First-principles data

r2SCAN+rVV10 predicts that amorphous Si$_{0.17}$C$_{0.62}$H$_{0.21}$ (2.788 g/cm3) (remark: a learned potential made the glass; the glass is under strong stress; this method failed its lab check; its conductivities tend to be low) has a k$_{AF}$ (T = 600 K) of 1.63 W m⁻¹ K⁻¹.
r2SCAN+rVV10 gives amorphous Te$_{56}$Se$_{27}$Si$_{17}$ (remark: a learned potential made the glass; this method failed its lab check; its conductivities tend to be low) a k$_{AF}$ (T = 100 K) of 0.112 W m⁻¹ K⁻¹, a k$_{AF}$ (T = 150 K) of 0.116 W m⁻¹ K⁻¹, a k$_{AF}$ (T = 200 K) of 0.118 W m⁻¹ K⁻¹, a k$_{AF}$ (T = 250 K) of 0.119 W m⁻¹ K⁻¹, a k$_{AF}$ (T = 400 K) of 0.121 W m⁻¹ K⁻¹ and a k$_{AF}$ (T = 500 K) of 0.121 W m⁻¹ K⁻¹.
r2SCAN+rVV10 gives amorphous C$_{56}$Si$_{44}$ (2.352 g/cm3) (remark: a learned potential made the glass; this method failed its lab check; its conductivities tend to be low) a k$_{AF}$ (T = 600 K) of 1.27 W m⁻¹ K⁻¹.
r2SCAN+rVV10 gives amorphous B$_2$O$_3$-CaO-Al$_2$O$_3$ (molar ratio 40.6:55.1:4.3) (remark: a learned potential made the glass; this method failed its lab check; its conductivities tend to be low) a k$_{AF}$ (T = 600 K) of 0.860 W m⁻¹ K⁻¹.
r2SCAN+rVV10 predicts that amorphous C$_{64}$Si$_{36}$ (2.861 g/cm3) (remark: a learned potential made the glass; this method failed its lab check; its conductivities tend to be low) has a k$_{AF}$ (T = 100 K) of 0.500 W m⁻¹ K⁻¹, a k$_{AF}$ (T = 150 K) of 0.810 W m⁻¹ K⁻¹, a k$_{AF}$ (T = 200 K) of 1.04 W m⁻¹ K⁻¹, a k$_{AF}$ (T = 250 K) of 1.19 W m⁻¹ K⁻¹, a k$_{AF}$ (T = 400 K) of 1.44 W m⁻¹ K⁻¹ and a k$_{AF}$ (T = 500 K) of 1.52 W m⁻¹ K⁻¹.
r2SCAN+rVV10 gives amorphous In$_{0.6}$Sn$_{0.35}$Ga$_{0.05}$O$_{1.675}$ (remark: a learned potential made the glass; this method failed its lab check; its conductivities tend to be low) a k$_{AF}$ (T = 600 K) of 0.883 W m⁻¹ K⁻¹.
r2SCAN+rVV10 predicts that amorphous Si$_{0.31}$C$_{0.43}$H$_{0.26}$ (1.889 g/cm3) (remark: a learned potential made the glass; this method failed its lab check; its conductivities tend to be low) has a k$_{AF}$ (T = 100 K) of 0.311 W m⁻¹ K⁻¹, a k$_{AF}$ (T = 150 K) of 0.469 W m⁻¹ K⁻¹, a k$_{AF}$ (T = 200 K) of 0.582 W m⁻¹ K⁻¹, a k$_{AF}$ (T = 250 K) of 0.661 W m⁻¹ K⁻¹, a k$_{AF}$ (T = 400 K) of 0.791 W m⁻¹ K⁻¹ and a k$_{AF}$ (T = 500 K) of 0.831 W m⁻¹ K⁻¹.